Simulation summary

| compound | symmetry | theory | result |
|---|---|---|---|
| MoAs (molybdenum monoarsenide) | I41md, tetragonal | revPBE | unit cell volume (8 atoms) 132.9 Å³; volume per atom 16.62 Å³ |
| GdKTe4 | P4/nbm, tetragonal | r2SCAN+rVV10 | unit cell volume (12 atoms) 405.5 Å³; volume per atom 33.79 Å³ |